We ran r²SCAN and r²SCAN+rVV10 on ZrTe5 (Cm) and found that its static dielectric constant κ is 79.0.
We ran r²SCAN+D3(BJ)-ATM on monoclinic SnGa3CN3 (Pm) (remark: doubtful) and found that its static dielectric constant κ is 11.3.